| formula | space group | method | result | expt. |
|---|---|---|---|---|
| C3H5KN2O5 | Pnnm | r2SCAN+rVV10 | energy above hull 56 meV/atom; cohesive energy 4.72 eV/atom; density 1.97 g/cm³ | - |
| AlVF6 | R-3 | r2SCAN+U | energy above hull 5 meV/atom; density 3.43 g/cm³ | - |
| NiV2O6 (nickel metavanadate) | C2/c | r2SCAN+U | energy above hull 1 meV/atom; density 3.61 g/cm³ | - |
| HgNi2I6 | P-31m | r2SCAN+U+rVV10 | energy above hull 31 meV/atom; density 6.17 g/cm³; formation energy with spin-orbit coupling -0.255 eV/atom | - |
| Ba4AsSe2 | Cmcm | r2SCAN+rVV10 | energy above hull 70 meV/atom; cohesive energy 4.27 eV/atom; density 4.78 g/cm³ | - |
| Sr2LaFe3O9 | P-3m1 | r2SCAN+U | energy above hull 2 meV/atom; density 5.96 g/cm³ | - |
| BiVO4 | Pnna | r²SCAN | energy above hull 61 meV/atom; cohesive energy 5.11 eV/atom; density 6.91 g/cm³; formation energy with spin-orbit coupling -1.977 eV/atom | BiVO4 (pucherite, Pbcn): density 6.57 g/cm³ (calculated from X-ray cell) |
| Ta2NiRuSn2 | I-42d | r²SCAN | energy above hull 0.0 meV/atom; cohesive energy 5.85 eV/atom; density 11.27 g/cm³; formation energy with spin-orbit coupling -0.283 eV/atom | - |
| C18H24FeN14O6 | R-3 | r2SCAN+rVV10 | energy above hull 291 meV/atom; cohesive energy 4.67 eV/atom; density 1.67 g/cm³ | - |
| Y2O3 (yttrium oxide) | P2_1/m | r²SCAN | energy above hull 78 meV/atom; cohesive energy 7.15 eV/atom; density 5.47 g/cm³ | Y2O3 (cubic, Ia-3): cohesive energy 7.2726 eV per atom (0 K), density 5.03 g/cm³ (X-ray density) |
| C11H19Cl2FeN2PS | P-1 | r2SCAN+rVV10 | energy above hull 127 meV/atom; cohesive energy 4.38 eV/atom; density 1.59 g/cm³ | - |
| Ca2GaVO6 | P21/c | r²SCAN | energy above hull 65 meV/atom; cohesive energy 5.67 eV/atom; density 4.62 g/cm³ | - |
| PuO2 (plutonium dioxide) | Fm-3m | r²SCAN | energy above hull 0.0 meV/atom; cohesive energy 6.55 eV/atom; density 11.62 g/cm³; formation energy with spin-orbit coupling -3.598 eV/atom | cohesive energy 6.59 eV per atom (cubic, atomization enthalpy at 298 K, thermochemical cycle), density 11.46 g/cm³ (298 K), formation enthalpy -1058.1 kJ/mol |
| AcBiO4 | I4_1/a | r²SCAN | energy above hull 28 meV/atom; cohesive energy 5.00 eV/atom; density 8.57 g/cm³; formation energy with spin-orbit coupling -2.068 eV/atom | - |
| NaLi2Sc3S6 | C2/m | r²SCAN | energy above hull 10 meV/atom; cohesive energy 4.85 eV/atom; density 2.69 g/cm³ | - |
| Sr6RhGa | Amm2 | r²SCAN | energy above hull 74 meV/atom; cohesive energy 2.57 eV/atom; density 3.38 g/cm³ | - |